{"formula": "Pd4Cu5", "sg": "I4/mmm", "xc": "MACE-MPA-0 (machine-learned potential)", "elastic constant C44 [GPa]": 85.01, "Poisson's ratio (Hill average)": 0.350, "longitudinal speed of sound in a polycrystal [km/s]": 4.562, "transverse speed of sound in a polycrystal [km/s]": 2.192, "elastic Debye temperature [K]": 306.9}
{"formula": "Sc3Pd2CuIn3", "sg": "P-62m", "xc": "DFT-r2SCAN", "field gradient Vzz (In) [×10²¹ V/m²]": 9.08, "field gradient's asymmetry (In)": 0.86, "quadrupole coupling size (In) [MHz]": 169, "highest NQR line (In) [MHz]": 26.4}
{"formula": "BaAg2ZrBr8", "sg": "P-1", "xc": "r2SCAN+rVV10", "hole mass (at 5° from c) [m_e]": 2.0, "hole mass (at 8° from the normal to the ac plane) [m_e]": 3.8, "hole mass (at 9° from a) [m_e]": 17}
{"formula": "La8RhIn2", "sg": "C2/m", "xc": "DFT-r2SCAN", "mean Bader charge (La) [e]": 0.71, "mean Bader charge (Rh) [e]": -2.13, "mean Bader charge (In) [e]": -1.76}
{"formula": "Ag3BiS3", "sg": "R3c", "xc": "r2SCAN shifted to the HSE06 gap", "calculated onset above band gap [eV]": 0.78, "onset of direct absorption at 10 per μm [eV]": 2.81, "direct absorption at 589 nm [per μm]": 0.00, "efficiency of an ideal solar cell 0.5 μm thick by direct absorption [%]": 10.1}
{"formula": "cerussite (lead carbonate)", "case": "Cu interstitial", "xc": "DFT-HSE06", "transition level above valence band (+2/+1) [eV]": 1.59, "transition level below conduction band (+2/+1) [eV]": 3.03, "transition level above valence band (+1/-1) [eV]": 4.12, "transition level below conduction band (+1/-1) [eV]": 0.51}
{"formula": "C11H11ClN2O3", "sg": "P-1", "xc": "r2SCAN+rVV10", "electron mass (at 3° from a) [m_e]": 3.0, "electron mass (at 14° from [01−1]) [m_e]": 5.9, "electron mass (at 25° from [1−1−1]) [m_e]": 32}
{"formula": "Zr2Ti2Fe2As3", "sg": "Imm2", "xc": "PBEsol+DMFT", "largest lasting moment of a d shell in the paramagnet [μB]": 1.381, "largest instantaneous moment of a d shell [μB]": 2.104, "mass enhancement of the quasiparticles": 3.229}
{"formula": "C (carbon)", "sg": "Fd-3m", "case": "O substitutional complexed with a N substitutional", "xc": "DFT-HSE06", "binding energy (positive if they attract) (N_C(+1) + O_C(0) → N_C–O_C(+1)) [eV]": 3.31, "binding energy (positive if they attract) (N_C(0) + O_C(0) → N_C–O_C(0)) [eV]": 4.33, "binding energy (positive if they attract) (N_C(0) + O_C(-1) → N_C–O_C(-1)) [eV]": 4.12}
{"formula": "Nb2Fe3Sn2", "sg": "R3m", "xc": "WC", "remark": "doubtful: it includes the strain energy of another functional's geometry", "formation energy [eV/atom]": -0.10}
{"formula": "HoH3 (holmium trihydride)", "sg": "P-3c1", "xc": "DFT-r2SCAN", "shear modulus [GPa]": 61.2, "Young's modulus [GPa]": 149, "Poisson ratio": 0.21, "density [g/cm³]": 7.53, "hydrostatic bulk modulus [GPa]": 86.1, "universal anisotropy index": 0.52, "experiment": "density 7.4 g/cm³ (hexagonal), bulk modulus 87 GPa (hexagonal (hcp metal sublattice), pressure derivative fixed at 4, equation of state fit)"}
{"formula": "Be4TeO7", "sg": "F-43m", "case": "holes", "xc": "HSE06 with spin–orbit coupling", "highest power factor over relaxation time (300 K) [×10¹⁰ W/(m K² s)]": 28, "highest power factor over relaxation time (600 K) [×10¹⁰ W/(m K² s)]": 46, "highest power factor over relaxation time (900 K) [×10¹⁰ W/(m K² s)]": 50}
{"formula": "AsTaO4", "sg": "Pnc2", "xc": "DFT-r2SCAN", "mean electronic relative permittivity": 5.328, "long-wavelength refractive index (mean over directions)": 2.308}
{"formula": "NaNpSn2Cl8", "sg": "P-1", "xc": "r2SCAN+U", "calculated band gap [eV]": 2.72}
{"formula": "NbMoV4", "sg": "I-4m2", "xc": "r2SCAN+SOC", "density of states within about 0.4 eV of the Fermi level [states/eV per atom]": 0.771, "energy of mixing from NbV2 and MoV2 in the Fd-3m structure [meV/atom]": -32.20}
{"formula": "C18H4F4N4S4", "sg": "P-1", "case": "under an applied pressure of 1 GPa", "xc": "r2SCAN+D3(BJ)", "remark": "doubtful", "mean electron effective mass [m_e]": 1.75}
{"formula": "Sr2Pd7ZnP3", "sg": "I-4m2", "xc": "DFT-r2SCAN", "nearest neighbours (Pd–P) [Å]": 2.36, "nearest neighbours (Pd–Pd) [Å]": 2.72, "nearest neighbours (Pd–Zn) [Å]": 2.72, "nearest neighbours (Sr–P) [Å]": 3.10}
{"formula": "phosphorene/PbI2 heterobilayer", "xc": "r2SCAN+rVV10 with HSE06 band edges", "electron barrier from the lower sheet into the upper [eV]": 0.417}
{"formula": "Ba2NbWO6", "sg": "Fm-3m", "case": "(110) surface, ending in half a plane of O over Ba2NbWO2", "xc": "r2SCAN+U", "moment within spheres of topmost atoms (W) [μB]": 0.94}
{"formula": "MgZrIrIn", "sg": "F-43m", "xc": "DFT-r2SCAN", "gap slope with pressure [meV/GPa]": 15.0, "calculated gap slope with log volume [eV]": -2.10, "calculated least direct gap slope with log volume [eV]": -2.52, "hydrostatic bulk modulus [GPa]": 140}
{"formula": "Al3SbTe3", "sg": "Amm2", "case": "temperature: 300", "xc": "Boltzmann equation in PET-MAD, on a structure that the potential relaxed and DFT didn't", "mean lattice thermal conductivity at 300 K by the Boltzmann equation in a learned potential [W/(m K)]": 7.94, "lattice thermal conductivity in its best direction at 300 K by the Boltzmann equation in a learned potential [W/(m K)]": 11.45, "lattice thermal conductivity in its worst direction at 300 K by the Boltzmann equation in a learned potential [W/(m K)]": 5.31, "ratio of the best direction's lattice thermal conductivity to the worst's at 300 K by the Boltzmann equation in a learned potential": 2.15, "mean lattice thermal conductivity with one isotope of each element at 300 K by the Boltzmann equation in a learned potential [W/(m K)]": 8.34, "mean width of the phonons, as a share of their frequency, at 300 K by the Boltzmann equation in a learned potential [%]": 0.60}
{"formula": "NiCo4", "sg": "I4/mmm", "xc": "MS0", "density of states within about 0.2 eV of the Fermi level [states/eV per atom]": 0.698, "spin polarisation near the Fermi level [%]": -56.49, "largest spin moment on one atom [μB]": 1.779}
{"formula": "ZnPt(CN)4", "sg": "P42/mcm", "xc": "DFT-r2SCAN", "density [g/cm³]": 3.14, "energy above competing phases [meV/atom]": 225, "cohesive energy [eV/atom]": 5.58}
{"formula": "R-3m PtTe(0001) on P63/mmc WS2(0001)", "xc": "r2SCAN+rVV10", "shortest distance across [Å]": 3.41, "interface dipole [eV]": -0.03}